DFT results

r²SCAN+rVV10 gives ZrPtIn (P63/mmc) a unit cell volume of 115.0 Å³ and a number of formula units Z of 2. LDA predicts that NaLiH2 (P4/mmm) has a unit cell volume of 42.01 Å³ and a number of formula units Z of 1. r²SCAN+rVV10 gives Te3S9 (No. 146) a cell volume (hexagonal axes) of 1016 Å³ and a number of formula units Z of 3. LDA predicts that SrHF (F-43m) has a cell volume V of 182.9 Å³, a number of formula units Z of 4 and a volume per atom of 15.24 Å³. GGA-PBEsol predicts that AuCuFe2O4 (No. 187) (remark: doubtful: it relaxed to a cell whose proportions differ from the given one's by over 8%) has a unit cell volume of 82.44 Å³, a number of atoms in the cell of 8 and a volume per atom of 10.30 Å³. WC gives Cs2CaGeCl6 (No. 225) a cell volume V (Z = 4) of 1198 Å³ and a volume per atom of 29.96 Å³. r²SCAN+rVV10 gives TeSe (No. 1) a volume of the unit cell (Z = 3) of 181.0 Å³ and a volume per atom of 30.16 Å³. r²SCAN predicts that CsLaCdO3 (No. 11) has a volume of the unit cell (Z = 2) of 264.1 Å³ and a volume per atom of 22.01 Å³. MACE-MPA-0 (machine-learned potential) gives ScIn2N3 (No. 36) a unit cell volume of 375.0 Å³ and a number of atoms in the cell of 24. vdW-DF gives HfSnO4 (No. 65) a volume of the unit cell of 158.0 Å³ and a number of atoms in the cell of 12. r²SCAN predicts that Na2PtH6 (Fm-3m) has a unit cell volume (36 atoms) of 383.4 Å³. MACE-MPA-0 (machine-learned potential) gives ZrAuAg (No. 107) a unit cell volume (6 atoms) of 114.7 Å³.